[hybrid DFT (HSE06)] Cs2NaTiCl6, (110)-oriented film, ca. 11 Å thick: largest local magnetic moment (spin contribution) = 0.873 μB
[r2SCAN-L] Ag2Cr3NbS8 in #166, up-up-down magnetic order: largest local magnetic moment (spin contribution) = 2.842 μB, total energy with respect to the solution started from parallel spins = 20.37 meV per Cr atom
[hybrid DFT (HSE06)] CuNiO2 in #12 (remark: doubtful): largest local magnetic moment (spin contribution) = 1.636 μB
[r2SCAN+D3(BJ)] C10H2CuF12O4 in #2, at 3 gigapascals: largest local magnetic moment (spin contribution) = 0.660 μB
[DFT-PBEsol] InFeGaF6 in #5, collinear uudd ordering: largest local magnetic moment (spin contribution) = 3.384 μB, ΔE vs. the FM-start solution = 0.316 meV per Fe atom
[hybrid DFT (HSE06)] SrIrRhO6 in P312 (remark: doubtful: the run may have ended in a false, metastable or unconverged electronic or spin state): largest local magnetic moment (spin contribution) = 1.320 μB
[HISS] InNiO3(11-20) slab in #161, 7.8 Å thick film: largest local magnetic moment (spin contribution) = 1.117 μB
[mBJ] LaMnSbO6 in #149, ε_biax = -1% in the (10-10) plane: largest local magnetic moment (spin contribution) = 2.563 μB
[AM05] CrSnO2 in #194, ↑↑ spin arrangement: largest local magnetic moment (spin contribution) = 2.837 μB
[rVV10] Ge2OF4 in Cc, neutral F vacancy (site 4 of 4), 28-atom cell (remark: doubtful: the result may have an error that comes from the set-up or the analysis): largest local magnetic moment (spin contribution) = 0.076 μB
[HSEsol] Mn2Co3NiAu2N in #42, ε_biax = -1.5% in the (001) plane: largest local magnetic moment (spin contribution) = 3.608 μB
[DFT-PBEsol] Nd2InTl in #123: largest local magnetic moment (spin contribution) = 3.273 μB, density of electronic states g(E) within roughly 0.4 eV on either side of the Fermi level = 3.229 states/eV per atom, spin polarization around the Fermi energy = 78.38 %